Simulation summary

Compound, Symmetry, Method, Remark, Result
CeCu4Al, No. 65, r2SCAN, -, unit cell volume 189.0 Å³; number of atoms in the cell 12
VMoNi6, No. 25, r2SCAN, -, unit cell volume (Z = 1) 89.76 Å³
Sr4HgSi, No. 26, r2SCAN, -, unit cell volume (12 atoms) 427.7 Å³
PtSe2, Pnnm, r2SCAN, -, unit cell volume (6 atoms) 126.1 Å³
MgSO4, No. 82, B1WC, -, unit cell volume (12 atoms) 211.0 Å³; volume per atom 17.59 Å³
NaTbO2, No. 141, r2SCAN, -, unit cell volume 220.2 Å³; number of atoms in the cell 16
YBO2Se, No. 36, HSE06, -, unit cell volume 389.5 Å³; number of formula units Z 4
ScBi2O4Br, P4/mmm, rev-vdW-DF2, -, unit cell volume 131.7 Å³; number of formula units Z 1
Cs4AuHCl2, No. 10, r²SCAN+D3(BJ)-ATM, -, unit cell volume 332.4 Å³; number of formula units Z 1
InGaY4As6, No. 8, r2SCAN, -, unit cell volume 687.3 Å³; number of formula units Z 2
Fr2LuInI6, Fm-3m, LDA+SOC, -, unit cell volume (Z = 4) 1782 Å³; volume per atom 44.56 Å³
MgBe2F6, P43212, HSE06, -, unit cell volume 527.8 Å³; number of formula units Z 4
Sc3InAlN5, No. 107, PBEsol, -, unit cell volume 220.6 Å³; number of formula units Z 2
Ir2PbB2, No. 139, r2SCAN, -, unit cell volume (10 atoms) 141.5 Å³
Cu2InSn, No. 38, PET-OMat-S (machine-learned potential), -, unit cell volume (8 atoms) 147.2 Å³
C5H5NO3S, No. 14, HSE06+D3(BJ), -, unit cell volume 580.4 Å³; number of formula units Z 4
BaZnSb2, No. 139, MACE-MPA-0 (machine-learned potential), -, unit cell volume 500.2 Å³; number of formula units Z 4
GaAlNP, No. 156, PBEsol, -, unit cell volume (4 atoms) 61.73 Å³; volume per atom 15.43 Å³
Co2TiSnO6, No. 146, rigid-ion Morse (force field), -, unit cell volume (hexagonal axes) 331.1 Å³; number of atoms in the cell 30
MgTaVO6, No. 38, MACE-MPA-0+D3(BJ) (machine-learned potential), -, unit cell volume 291.8 Å³; number of atoms in the cell 18
Zn3S2Se, P3m1, PET-OMAD-S (machine-learned potential), -, unit cell volume (12 atoms) 242.8 Å³
Nb2O4F, No. 14, r²SCANh, -, unit cell volume (Z = 4) 401.2 Å³; volume per atom 14.33 Å³
ScPdPtIn, No. 216, r2SCAN, -, unit cell volume (Z = 4) 279.2 Å³
(ClOF3)(ClF3), No. 19, r²SCAN+rVV10, -, unit cell volume (Z = 4) 517.3 Å³
Ti2SnO5, No. 14, r²SCAN+rVV10, -, unit cell volume 395.5 Å³; number of formula units Z 4
MgC2, No. 139, PBE, -, unit cell volume (6 atoms) 74.80 Å³
CGeSi14, No. 111, GFN1-xTB (tight binding), -, unit cell volume (Z = 1) 327.6 Å³
VFe3, I4/mmm, r²SCAN+rVV10, doubtful, unit cell volume 96.40 Å³; number of formula units Z 2
AgSnBi, No. 107, rev-vdW-DF2, -, unit cell volume 151.2 Å³; number of formula units Z 2
K2CuCoH6, No. 164, MACE-MPA-0 (machine-learned potential), -, unit cell volume 128.1 Å³; number of atoms in the cell 10
VO2, No. 205, SOGGA11, -, unit cell volume 110.3 Å³; number of formula units Z 4
Zn2GeO4, No. 74, r2SCAN, -, unit cell volume 589.3 Å³; number of formula units Z 8